Computed values

LuPdGa2 (Cmcm) by r2SCAN+rVV10 => elongation of the Wulff shape 1.03, flatness of the Wulff construction 1.05, percentage of total facet area from the dominant form in the equilibrium morphology 31 %, weighted surface energy γ̄ (Wulff shape) 1.661 J/m2, formation energy of a 5-nanometer particle -0.606 eV/atom, sphericity (Wulff construction) 0.96
Zr3Ge2 (P4/mbm) by r2SCAN meta-GGA => elongation of the Wulff shape 1, flatness of the Wulff construction 1.01, percentage of total facet area from the dominant form in the equilibrium morphology 45 %, weighted surface energy γ̄ (Wulff shape) 1.85 J/m2, formation energy of a 5-nanometer particle -0.614 eV/atom, sphericity (Wulff construction) 0.96